Calculated properties

## tetragonal LaNi2Cu4 (I4/mmm, tetragonal)
r²SCAN results
remark: metallic, and in good metals electrons carry most of the heat
bulk/shear modulus ratio: 2.81
vl: 4.67 km/s
speed of sound (transverse waves): 2.29 km/s
average elastic wave velocity vm: 2.58 km/s
TD: 318 K
lower limit of lattice thermal conductivity: 0.88 W/(m K)

## tetragonal YHf4Ru5 (P4/mmm, tetragonal)
r²SCAN results
remark: metallic, and in good metals electrons carry most of the heat
bulk/shear modulus ratio: 1.96
vl: 4.99 km/s
speed of sound (transverse waves): 2.75 km/s
average elastic wave velocity vm: 3.06 km/s
TD: 352 K
lower limit of lattice thermal conductivity: 0.87 W/(m K)

## Sr2YCu2NiO7 (Ima2)
r2SCAN+U results
bulk/shear modulus ratio: 2.08
vl: 6.15 km/s
speed of sound (transverse waves): 3.33 km/s
average elastic wave velocity vm: 3.71 km/s
TD: 473 K
lower limit of lattice thermal conductivity: 1.3 W/(m K)

## hexagonal Ba5Al5Sb (P-6m2, hexagonal)
r²SCAN results
remark: metallic, and in good metals electrons carry most of the heat
bulk/shear modulus ratio: 1.51
vl: 3.69 km/s
speed of sound (transverse waves): 2.19 km/s
average elastic wave velocity vm: 2.42 km/s
TD: 227 K
lower limit of lattice thermal conductivity: 0.44 W/(m K)

## monoclinic Mn4FeC2 (C2, monoclinic)
r²SCAN results
remark: metallic, and in good metals electrons carry most of the heat
bulk/shear modulus ratio: 1.59
vl: 5.86 km/s
speed of sound (transverse waves): 3.43 km/s
average elastic wave velocity vm: 3.80 km/s
TD: 522 K
lower limit of lattice thermal conductivity: 1.5 W/(m K)

## LaPt4Zn (P-6m2)
r²SCAN results
remark: metallic, and in good metals electrons carry most of the heat
bulk/shear modulus ratio: 3.35
vl: 4.04 km/s
speed of sound (transverse waves): 1.87 km/s
average elastic wave velocity vm: 2.10 km/s
TD: 237 K
lower limit of lattice thermal conductivity: 0.62 W/(m K)

## tetragonal Y2Ru5SnSi2 (P4/mbm, tetragonal)
r²SCAN results
remark: metallic, and in good metals electrons carry most of the heat
bulk/shear modulus ratio: 1.94
vl: 5.89 km/s
speed of sound (transverse waves): 3.26 km/s
average elastic wave velocity vm: 3.63 km/s
TD: 426 K
lower limit of lattice thermal conductivity: 1.1 W/(m K)

## orthorhombic Y2ScRhGa3Sn2 (Amm2, orthorhombic)
r²SCAN results
remark: metallic, and in good metals electrons carry most of the heat
bulk/shear modulus ratio: 1.69
vl: 4.59 km/s
speed of sound (transverse waves): 2.64 km/s
average elastic wave velocity vm: 2.93 km/s
TD: 316 K
lower limit of lattice thermal conductivity: 0.72 W/(m K)

## trigonal ordered Ba0.5Sr0.5AgIn (P-3m1, trigonal)
r²SCAN results
remark: metallic, and in good metals electrons carry most of the heat
bulk/shear modulus ratio: 2.63
vl: 2.99 km/s
speed of sound (transverse waves): 1.50 km/s
average elastic wave velocity vm: 1.68 km/s
TD: 160 K
lower limit of lattice thermal conductivity: 0.34 W/(m K)

## trigonal ordered W0.75Mo0.25TeSe (P3m1, trigonal)
r2SCAN+rVV10 results
bulk/shear modulus ratio: 1.33
vl: 3.23 km/s
speed of sound (transverse waves): 1.98 km/s
average elastic wave velocity vm: 2.19 km/s
TD: 229 K
lower limit of lattice thermal conductivity: 0.49 W/(m K)

## orthorhombic Ba5Mg2Sb5F (Cmcm, orthorhombic)
r2SCAN+rVV10 results
bulk/shear modulus ratio: 1.58
vl: 3.66 km/s
speed of sound (transverse waves): 2.14 km/s
average elastic wave velocity vm: 2.37 km/s
TD: 218 K
lower limit of lattice thermal conductivity: 0.42 W/(m K)

## TiPtAl (P63/mmc)
r²SCAN results
remark: metallic, and in good metals electrons carry most of the heat
bulk/shear modulus ratio: 3.01
vl: 5.00 km/s
speed of sound (transverse waves): 2.40 km/s
average elastic wave velocity vm: 2.70 km/s
TD: 324 K
lower limit of lattice thermal conductivity: 0.88 W/(m K)

## orthorhombic Ba3Sr2Pt (Immm, orthorhombic)
r²SCAN results
remark: metallic, and in good metals electrons carry most of the heat
bulk/shear modulus ratio: 1.74
vl: 2.41 km/s
speed of sound (transverse waves): 1.38 km/s
average elastic wave velocity vm: 1.53 km/s
TD: 121 K
lower limit of lattice thermal conductivity: 0.20 W/(m K)

## monoclinic Y3Co2Sn4 (C2/m, monoclinic)
r²SCAN results
remark: metallic, and in good metals electrons carry most of the heat
bulk/shear modulus ratio: 1.74
vl: 4.42 km/s
speed of sound (transverse waves): 2.52 km/s
average elastic wave velocity vm: 2.80 km/s
TD: 294 K
lower limit of lattice thermal conductivity: 0.65 W/(m K)

## triclinic Na4CrO4 (P-1, triclinic)
r2SCAN+U results
bulk/shear modulus ratio: 2.06
vl: 5.88 km/s
speed of sound (transverse waves): 3.20 km/s
average elastic wave velocity vm: 3.57 km/s
TD: 446 K
lower limit of lattice thermal conductivity: 1.2 W/(m K)

## monoclinic TiMnFe2Ir2Al2 (C2, monoclinic)
r²SCAN results
remark: metallic, and in good metals electrons carry most of the heat
bulk/shear modulus ratio: 2.26
vl: 5.09 km/s
speed of sound (transverse waves): 2.69 km/s
average elastic wave velocity vm: 3.00 km/s
TD: 377 K
lower limit of lattice thermal conductivity: 1.0 W/(m K)

## Mn2CrGeSe6 (R3)
r²SCAN results
remark: metallic, and in good metals electrons carry most of the heat
bulk/shear modulus ratio: 2.27
vl: 4.44 km/s
speed of sound (transverse waves): 2.34 km/s
average elastic wave velocity vm: 2.61 km/s
TD: 281 K
lower limit of lattice thermal conductivity: 0.66 W/(m K)

## orthorhombic MgFeGaO4 (Imma, orthorhombic)
r2SCAN+U results
bulk/shear modulus ratio: 2.26
vl: 7.72 km/s
speed of sound (transverse waves): 4.07 km/s
average elastic wave velocity vm: 4.55 km/s
TD: 617 K
lower limit of lattice thermal conductivity: 1.8 W/(m K)

## Ba5Si (C2/m)
r²SCAN results
remark: metallic, and in good metals electrons carry most of the heat
bulk/shear modulus ratio: 1.58
vl: 2.29 km/s
speed of sound (transverse waves): 1.34 km/s
average elastic wave velocity vm: 1.48 km/s
TD: 116 K
lower limit of lattice thermal conductivity: 0.19 W/(m K)

## monoclinic ordered Hf0.5Ti0.5PdSn (Pm, monoclinic)
r²SCAN results
bulk/shear modulus ratio: 2.29
vl: 4.78 km/s
speed of sound (transverse waves): 2.51 km/s
average elastic wave velocity vm: 2.81 km/s
TD: 306 K
lower limit of lattice thermal conductivity: 0.73 W/(m K)

## tetragonal V5CrMn4 (P4/mmm, tetragonal)
r²SCAN results
remark: metallic, and in good metals electrons carry most of the heat
bulk/shear modulus ratio: 1.14
vl: 5.60 km/s
speed of sound (transverse waves): 3.56 km/s
average elastic wave velocity vm: 3.92 km/s
TD: 496 K
lower limit of lattice thermal conductivity: 1.3 W/(m K)

## monoclinic AgBiO2 (P21/m, monoclinic)
r2SCAN+rVV10 results
bulk/shear modulus ratio: 3.15
vl: 3.01 km/s
speed of sound (transverse waves): 1.42 km/s
average elastic wave velocity vm: 1.60 km/s
TD: 184 K
lower limit of lattice thermal conductivity: 0.49 W/(m K)

## monoclinic ordered Sr0.5Ca1.5Pd (C2/m, monoclinic)
r2SCAN+rVV10 results
remark: metallic, and in good metals electrons carry most of the heat
bulk/shear modulus ratio: 2.02
vl: 3.54 km/s
speed of sound (transverse waves): 1.93 km/s
average elastic wave velocity vm: 2.15 km/s
TD: 203 K
lower limit of lattice thermal conductivity: 0.41 W/(m K)

## monoclinic CaLa5Ir4 (C2/m, monoclinic)
r²SCAN results
remark: metallic, and in good metals electrons carry most of the heat
bulk/shear modulus ratio: 3.65
vl: 3.25 km/s
speed of sound (transverse waves): 1.45 km/s
average elastic wave velocity vm: 1.64 km/s
TD: 163 K
lower limit of lattice thermal conductivity: 0.38 W/(m K)